Within r2SCAN+U, ordered Ba$_{0.2}$Sr$_{0.8}$FeO$_3$ in No. 123 is found to have a resistivity × MFP, worst axis of 44.3 ×10⁻¹⁶ Ω m² and a degree of transport spin polarisation of 100 %.
LiTa$_{12}$O$_{12}$ in No. 123 was studied in DFT-PBEsol, where its compression modulus equals 277 GPa.
Within DFT-PBEsol, ordered LiAl$_{0.5}$Ga$_{0.5}$I$_4$ in No. 5 (-0.75% uniaxial strain along [001]) is found to have a cell volume per atom of 38.8 Å³ per atom.
Within DFT-r2SCAN, CaPdZn2 in Pnma is found to have a bare conduction-electron plasma energy E$_p$ of 4.06 eV, a smallest principal Drude plasma energy ħω_p of 3.59 eV, a lowest-energy plasmon of 7.88 eV, a localised surface plasmon Q factor (−ε$_1$/ε$_2$) for 633 nm light of 0.64, a solar absorptance α$_s$ (opaque) of 34 % and a T$_{vis}$ of a 10 nm film of 32 %.
Pb$_2$BeZnSe$_4$ in No. 47 was studied in WC, where its calculated E$_{gap}$ equals 0.00 eV.
Within DFT-r2SCAN, the (101) surface plane of CaCoF$_4$ in No. 88 (9.4 Å film) is found to have a maximum site-projected spin moment of 2.669 μ_B.
Si$_3$C$_2$ in No. 8 (+0.8% biaxial strain in the (001) plane) was studied in DFT-r2SCAN, where its first-shell Si bond distance (max.) equals 2.355 angstrom and its strain perpendicular to the (001) plane equals -0.572 %.
Within DFT-r2SCAN, Ba2Pt4Sn3Bi in P-4m2 is found to have a bare conduction-electron plasma energy E$_p$ of 3.90 eV, a smallest principal Drude plasma energy ħω_p of 2.24 eV, a lowest-energy plasmon of 11.65 eV, a localised surface plasmon Q factor (−ε$_1$/ε$_2$) for 633 nm light of 0.61, a solar absorptance α$_s$ (opaque) of 39 % and a T$_{vis}$ of a 10 nm film of 37 %.
Mg$_2$HgTe$_3$ in No. 9 (at 300 K) was studied in r2SCAN+rVV10, where its lattice thermal conductivity along the a axis within a single 100 nm grain equals 0.70 W/m-K, its κ$_L$ ∥ b (within one 100 nm grain) equals 0.58 W/m-K and its c-axis lattice thermal conductivity of a single 100 nm grain equals 0.80 W/m-K.
Nb3V8In in P3m1 was studied in DFT-r2SCAN, where its distance between nearest vanadium atoms equals 2.48 angstrom, its shortest Nb–V bond length equals 2.91 angstrom and its shortest V–In bond length equals 2.97 angstrom.
Ba$_2$Mg$_4$Zn$_3$Al in No. 115 was studied in DFT-r2SCAN, where its shortest Mg–Zn bond length equals 2.78 angstrom, its shortest Mg–Al bond length equals 2.84 angstrom and its shortest Ba–Zn bond length equals 3.62 angstrom.
MnRhGe in No. 189 was studied in DFT-r2SCAN, where its percent change in lattice parameter a per 1% change in volume equals 0.27 and its percent c-axis strain at 1% volumetric strain equals 0.47.
Within HSE06+SOC, Si$_{0.65625}$Ge$_{0.34375}$/Si on a (110) Si substrate is found to have a conduction band step from the first layer to the second layer of -0.084 eV, a valence band step from the second layer to the first layer of 0.376 eV, a calculated energy gap of the first layer of 0.831 eV and a calculated energy gap of the second layer of 1.123 eV.
Within r2SCAN+rVV10, CsInGa$_2$Cl$_8$ in No. 147 is found to have an occupation n_5p per Cs atom of 6.0, a barycentre of the filled part of the Cs 5p band referenced to the valence band edge E$_v$ of -6.94 eV, an occupation n_5s per In atom of 2.0, a barycentre of the filled part of the In 5s band referenced to the valence band edge E$_v$ of -1.55 eV, an occupation n_5p per In atom of 0.7 and an occupation n_4s per Ga atom of 0.9.
monolayer SnO in contact with TiTe$_2$ was studied in r2SCAN+rVV10, where its unrelaxed W$_{sep}$ equals 0.228 J/m^2, its height of the monolayer above the substrate surface equals 3.738 angstrom, its contact work function equals 5.022 eV and its vacuum level shift on adding the 2D layer equals -0.241 eV.
Within r2SCAN+U, MnIn$_2$TiO$_6$ in No. 146 is found to have an occupation n_3d per Ti atom of 1.9, a barycentre of the filled part of the Ti 3d band referenced to the valence band edge E$_v$ of -4.32 eV, an occupation n_2p per O atom of 5.0 and a barycentre of the filled part of the O 2p band referenced to the valence band edge E$_v$ of -3.58 eV.